Simulation summary

Crystal, Space group, Functional, Result
cubic Li2AgBi, F-43m, r2SCAN meta-GGA, Re ε_r at 633 nm wavelength 7.8; imaginary part of the dielectric function at 633 nm 12
"cubic trinickel silicide (100)/orthorhombic magnesium niobate (110) stack, lattice match 4", -, r2SCAN+rVV10, shortest distance across the interface 1.85 angstrom; potential step due to the interface dipole 0.160 eV
Eu2O2S, P-3m1, r2SCAN meta-GGA, partial DOS of Eu 5d states at E_F per eV and Eu atom 0.046; partial DOS of Eu 4f states at E_F per eV and Eu atom 1.03; partial DOS of O 2p states at E_F per eV and O atom 0.13; partial DOS of S 3p states at E_F per eV and S atom 0.27
orthorhombic CoPt2Zn, Cmmm, r2SCAN meta-GGA, magnitude of the Zn quadrupole coupling constant 7.19 MHz; highest nuclear quadrupole resonance frequency of zinc 2.02 MHz